Computed values

Hf3CoTe in P21/m, monoclinic was studied in r2SCAN, where its formation energy equals -0.40 eV/atom. VCrGe in Pnma, orthorhombic was studied in r2SCAN + SOC, where its spin magnetization equals 0.28 T. Tc5Si in C2/m, monoclinic was studied in r2SCAN, where its computed band gap equals 0.00 eV. Within r2SCAN+U, CaVSb2O8 in Cmmm, orthorhombic is found to have an antiferromagnetic ordering temperature of 5.2 K, a mean-field ordering temperature of 10 K, a Curie-Weiss temperature θ_CW of -13 K, a bandwidth of spin-wave excitations of 6.1 meV, a largest spin-wave velocity of 3.2 km s⁻¹ and a min. magnon speed of 0.70 km s⁻¹. TiFeRhPt in I-4m2, tetragonal was studied in r2SCAN, where its C_abs/V of a small sphere in water (400–700 nm) equals 9.3 μm²/μm³ and its C_abs/V of a small sphere in water (700–1350 nm) equals 3.5 μm²/μm³. Within r2SCAN, C_(Ge,Si) at the NiSi0.5Ge0.5(10-1)/Si0.5Ge0.5(111) interface (at a coverage of 1.88 × 10¹⁴ atoms cm⁻²) (remark: another sort of site lies lower; a nearly equal site gives another shift; an idealized interface; this method failed its lab check) is found to have an electron Schottky barrier height of 0.52 eV and a SBH for holes of 0.08 eV. P4/nmm LaCuOS(001) on F-43m InAs(100) was studied in r2SCAN+rVV10, where its work of separation (WoS) equals 1.22 J/m^2, its closest atomic contact across the interface equals 2.25 Å and its dipole potential step across the interface equals 1.10 eV. InAlCr2O6 in R3 was studied in r2SCAN + SOC, where its spin magnetization equals 0.69 T. Within r2SCAN, La2PtSn3 in Cm is found to have a DOS(E_F) (with SOC) of 0.36 per eV per atom. La4NiGa3 in Pmm2, orthorhombic was studied in PET-OMat-S (machine-learned potential), where its B_0 equals 50 GPa. NiCoV4O12 in P1, triclinic was studied in r2SCAN+U, where its Ni local moment equals 1.70 Bohr magnetons and its Co local moment equals 2.59 Bohr magnetons. Within r2SCAN, SrCuScSe3 in Cmcm, orthorhombic is found to have an elastic tensor component C11 of 127 GPa, an elastic tensor component C12 of 36.5 GPa, an elastic tensor component C13 of 25.9 GPa, an elastic tensor component C22 of 88.8 GPa, an elastic tensor component C23 of 31.2 GPa and an elastic tensor component C33 of 110 GPa. Within r2SCAN+rVV10, AuBi2Se in R-3m is found to have a resistivity–mean free path product along the worst axis of 10.1 ×10⁻¹⁶ Ω m². Within r2SCAN, SmCuTeS in Pbca, orthorhombic is found to have an elastic tensor component C44 of 34.9 GPa, an elastic tensor component C55 of 45.8 GPa and an elastic tensor component C66 of 30.1 GPa. LiZnVF6 in P321 was studied in r2SCAN+U shifted to the HSE06 gap, where its long-wavelength limit of the optical refractive index n_∞ equals 1.53, its high-frequency dielectric constant ε_∞ equals 2.34, its n at 589 nm equals 1.54, its birefringence Δn at long wavelengths equals 0.008, its birefringence (λ = 589 nm) equals 0.007 and its constringence equals 67. HfZr2Pt3Sn3 in Amm2, orthorhombic (fixed HfZr2Pt3Zn3 cell) was studied in PET-OMAD-S (machine-learned potential), where its lowest optical-branch frequency at the BZ center (negative for an imaginary mode) equals 70.25 1/cm. Within HSE06, Ca3UHf2N6 in C2/m, monoclinic is found to have a computed band gap of 0.00 eV. Within r2SCAN, YNbSi in P4/nmm, tetragonal is found to have an average volume per atom of 20.9 Å^3/atom. Within r2SCAN, Pu2Ir3Zn in R-3m, rhombohedral is found to have a resistivity–mean free path product along the worst axis of 18.1 ×10⁻¹⁶ Ω m². the Sc2MnAl3(21-31) surface in R-3m, rhombohedral was studied in r2SCAN, where its work function φ equals 3.72 eV. Within BLYP, a neutral F vacancy (2-fold site) in CsCOF3 in P21/c, monoclinic (supercell size: 24 atoms) (remark: doubtful) is found to have a computed widest gap in the density of states around E_F of 2.978 eV. MoO(P2O7) in P21/c, monoclinic was studied in HSE06, where its computed band gap equals 3.14 eV. VP2O6 in C2/c, monoclinic was studied in r2SCAN+U and HSE06, where its total (electronic + ionic) dielectric constant equals 5.4. A phosphorus–indium divacancy (V_P–V_In) in cubic InP in F-43m, cubic was studied in HSE06 (remark: v_In can rearrange into a lower defect), where its E_bind for Fermi energy at mid-gap (energy released on pairing) equals 2.35 eV and its E_bind for Fermi energy at the conduction band edge (energy released on pairing) equals 1.50 eV. Within r2SCAN+rVV10, C4H18Cl4CoN8O4 in P21/c, monoclinic is found to have a computed minimum direct energy gap of 1.82 eV. Within r2SCAN, kuksite (Pb3Zn3(TeO6)(PO4)2) is found to have a powder SHG coefficient of 2.71 pm/V, a largest second-harmonic generation d coefficient for all-parallel polarisations of 3.92 pm/V and a Miller's delta of 0.136 pm/V. Within r2SCAN shifted to the HSE06 gap, CsLi2BS3 in Pnma, orthorhombic is found to have a refractive index along the a axis at 589 nm of 1.92, a n_b(589 nm) of 2.05 and a refractive index for 589 nm light polarised parallel to the c-axis of 1.92. Within r2SCAN + SOC, marcasite FeS2 (remark: The undoped crystal's own electrons and holes change the coefficient by 10 μV/K or more up to 10¹⁸ per cm³ at 900 K, and the second set's often at heavier doping and lower temperature too. Those values hang on the gap, and on giving electrons and holes the same relaxation time. r2SCAN usually makes a gap too narrow. HSE06 gives these bands a gap of 2.23 eV) is found to have an intrinsic Seebeck coefficient at 600 K with DOS scattering of 478 uV/K and an intrinsic Seebeck coefficient at 900 K with DOS scattering of 125 uV/K. chalcopyrite ZnGeN2 (calculated at 600 K) was studied in r2SCAN, where its median MFP of heat-carrying phonons equals 120 nm, its median phonon group velocity (heat-carrying modes) equals 4.1 km s⁻¹ and its median relaxation time of heat-carrying phonons equals 29 ps. Within r2SCAN+rVV10, a film of cubic SrTl (110) on tetragonal InGaP2 (100) [zincblende (110)], coincidence cell 3 (remark: this method failed a lab check: work of separation) is found to have a work of separation (WoS) of 1.22 J/m^2. Within r2SCAN, Sc2CuIn8 in P4/mmm, tetragonal is found to have a B_0 of 66 GPa. C34H42Si4 in P-1, triclinic was studied in r2SCAN+rVV10, where its E_above_hull equals 175 meV per atom, its E_coh equals 4.77 eV/atom and its D_calc equals 1.14 g/cm3.